First-principles data

## MnTe (manganese monotelluride) (space group Cmc2₁, No. 36)
PET-OMat-S (machine-learned potential) results
remark: doubtful
unit cell volume (Z = 4): 258.6 Å³
volume per atom: 32.32 Å³

## MnFe₂Ga (space group Fm3̄m, No. 225)
r²SCAN results
remark: not the ground state; doubtful
unit cell volume (16 atoms): 198.8 Å³
volume per atom: 12.43 Å³

## Li4RaBaTe4 (space group Cmmm)
HSEsol results
volume of the unit cell: 561.4 Å³
number of formula units Z: 2

## Ti₂Fe₃Zn (space group P6₃/mmc, No. 194)
r²SCAN results
volume of the unit cell: 161.0 Å³
number of atoms in the cell: 12

## LiCaRhCl6 (space group P-31c)
r²SCAN results
cell volume V: 404.1 Å³
number of atoms in the cell: 18

## Na2Sm2Hg2Tl3 (space group P-3m1)
r²SCAN results
unit cell volume: 239.4 Å³
number of atoms in the cell: 9

## Nb₂Sn₃Te₁₀ (space group P3̄m1, No. 164)
BEEF-vdW results
unit cell volume: 482.0 Å³
number of atoms in the cell: 15
volume per atom: 32.14 Å³

## AlTaO4 (space group C2/m)
r2SCAN0 results
volume of the unit cell (Z = 4): 277.2 Å³
volume per atom: 11.55 Å³

## TaNb2Si4Ge2 (space group P1)
OFR2 results
unit-cell volume (9 atoms): 134.2 Å³

## InAlSe₃ (space group R3̄, No. 148)
GGA-PBEsol results
cell volume V (hexagonal axes, 30 atoms): 682.9 Å³
volume per atom: 22.76 Å³

## MoFeP₂ (space group P6₃/mmc, No. 194)
r²SCAN results
unit cell volume (Z = 2): 107.3 Å³

## NaSc7Ta4WC9F6 (space group Cm)
r²SCAN results
unit cell volume (56 atoms): 718.5 Å³
volume per atom: 12.83 Å³

## TbHoCo₄ (space group F4̄3m, No. 216)
r²SCAN results
cell volume (24 atoms): 364.1 Å³

## SnCu₂ (space group I4/mmm, No. 139)
PET-MAD-S 1.6 (machine-learned potential) results
volume of the conventional unit cell (Z = 2): 93.62 Å³
volume per atom: 15.60 Å³

## GaMg₃ (space group Pm3̄m, No. 221)
PET-MAD-S 1.6 (machine-learned potential) results
unit cell volume (Z = 1): 80.06 Å³

## Ag₂Al₂SO₃ (space group C2, No. 5)
GGA-PBEsol results
volume of the unit cell: 228.5 Å³
number of formula units Z: 2
volume per atom: 14.28 Å³

## SrIn₂Se₂S₂ (space group Fddd, No. 70)
r2SCAN+rVV10 results
cell volume V (224 atoms): 6108 Å³

## HfZrCo4B4 (space group P4/mmm)
r²SCAN results
unit cell volume (10 atoms): 101.1 Å³
volume per atom: 10.11 Å³

## ScGaAl₂Se₆ (space group R3, No. 146)
r²SCAN results
unit cell volume (hexagonal axes): 652.8 Å³
number of formula units Z: 3
volume per atom: 21.76 Å³

## caesium silver bismuth chloride double perovskite (space group Fm3̄m, No. 225)
HSE06+D3 results
unit cell volume: 1228 Å³
number of atoms in the cell: 40

## Zr6Rh7Ga16 (space group Fm-3m)
GGA-PBEsol results
volume of the conventional unit cell (Z = 4): 1834 Å³

## RbMnP (space group P4/nmm)
r2SCAN+rVV10 results
volume of the unit cell: 144.3 Å³
number of atoms in the cell: 6

## Ca₂Ni₂GaC (space group Immm, No. 71)
r²SCAN results
unit-cell volume (12 atoms): 213.5 Å³
volume per atom: 17.79 Å³

## Fr2SiO3 (space group C2/m)
GGA-PBEsol results
unit cell volume (Z = 4): 525.6 Å³

## AgZnBi (space group C2/m, No. 12)
HISS results
cell volume (12 atoms): 279.6 Å³

## CuBr (space group Fm-3m)
rev-vdW-DF2 results
unit cell volume: 153.9 Å³
number of atoms in the cell: 8
volume per atom: 19.24 Å³

## BaMgPtSi₂ (space group P4/nmm, No. 129)
r²SCAN results
cell volume V (Z = 2): 215.6 Å³

## CaRuO₄ (space group I4₁/amd, No. 141)
OFR2 results
unit cell volume: 349.2 Å³
number of formula units Z: 4
volume per atom: 14.55 Å³

## Mg₂Bi₃As (space group C2, No. 5)
GGA-PBEsol results
unit cell volume: 355.9 Å³
number of formula units Z: 2
volume per atom: 29.66 Å³

## Sn₂GeOsS₄ (space group P1, No. 1)
r²SCAN results
unit cell volume: 170.6 Å³
number of atoms in the cell: 8

## Ba₂Sr₂Ti₃GeO₁₂ (space group Pn3̄m, No. 224)
r²SCAN results
unit cell volume: 486.0 Å³
number of atoms in the cell: 40

## Cu₄Mg₈Al₃SiSe₁₆ (space group P1, No. 1)
r2SCANh results
unit cell volume: 1534 Å³
number of atoms in the cell: 64